HSE06+SOC predicts that mobile holes (h⁺) in Ba2SrO3 (space group Immm, orthorhombic) has a 600 K Seebeck coefficient when doped to 1e+18 carriers per cubic centimeter of 757 μV/K, a 600 K Seebeck coefficient when doped to 1e+19 carriers per cubic centimeter of 559 μV/K, a 600 K Seebeck coefficient when doped to 1e+20 carriers per cubic centimeter of 361 μV/K and a 600 K Seebeck coefficient when doped to 1e+21 carriers per cubic centimeter of 163 μV/K.